Simulation summary

According to PET-OMAD-S+D3(BJ) (machine-learned potential), cubic AlLiCs₂Cl₆ (space group No. 225) (+0.75% equibiaxial strain in (111)) has a lowest zone-centre optic mode frequency (negative when imaginary) of 62.62 cm^-1.